Simulation summary

crystal & space group & functional & result \\
\hline
Zr2Al & I4/mcm & r²SCAN & unit cell volume 252.2 Å³; number of atoms in the cell 12 \\
antifluorite sodium sulfide & Fm-3m & DFT-LDA & unit cell volume 261.8 Å³; number of formula units Z 4 \\
AlGaGe2O7 & Cc & r²SCAN & unit cell volume (44 atoms) 519.3 Å³ \\
KNa2Sb & Fm-3m & r2SCAN+rVV10 & unit cell volume (Z = 4) 451.0 Å³ \\
Al4Te3SSe2 & Cm & GGA-PBEsol & unit cell volume 618.3 Å³; number of formula units Z 2; volume per atom 30.92 Å³ \\
LuNiSi3 & Cmmm & LAK & unit cell volume 317.2 Å³; number of atoms in the cell 20 \\
HgGeS & P3m1 & r²SCAN & unit cell volume (Z = 1) 79.21 Å³ \\
In2TeSe & P6_3mc & vdW-DF-C09 & unit cell volume 260.3 Å³; number of atoms in the cell 8; volume per atom 32.53 Å³ \\